- SnGaV₂ (space group I4/mmm): r2SCAN unit cell volume 134.2 Å³, number of atoms in the cell 8
- lithium oxybromide antiperovskite: MACE-MPA-0 (machine-learned potential) unit cell volume 64.03 Å³, number of formula units Z 1
- CoSc₆Te₂ (space group P-62m): MACE-MPA-0 (machine-learned potential) unit cell volume (9 atoms) 196.1 Å³, volume per atom 21.79 Å³
- Ti₂ZrN₂O (space group I4mm): PBEsol unit cell volume 123.8 Å³, number of formula units Z 2
- ZrSn2PtSe8 (space group C2/m): MACE-MPA-0 (machine-learned potential) unit cell volume (24 atoms) 651.5 Å³
- OsFeO₄ (space group I4₁md): r²SCAN+U unit cell volume (Z = 4) 255.6 Å³
- CrNdTeO₆ (space group P-31c): r²SCAN+U unit cell volume (18 atoms) 234.9 Å³, volume per atom 13.05 Å³
- delafossite LaCuO2 (space group R-3m): vdW-DF3-opt2 unit cell volume (hexagonal axes) 216.1 Å³, number of atoms in the cell 12
- Al₃AgP₂Se₂ (space group P-4m2): HSE06 unit cell volume (Z = 1) 180.4 Å³
- rock-salt YAs (space group Fm-3m): optB86b-vdW unit cell volume 193.9 Å³, number of atoms in the cell 8
- Na3AuC4N4 (space group R3c): r²SCAN0 unit cell volume (hexagonal axes) 1165 Å³, number of atoms in the cell 72
- AgDySe₂ (space group I4₁md): r²SCAN+rVV10 unit cell volume 385.0 Å³, number of formula units Z 4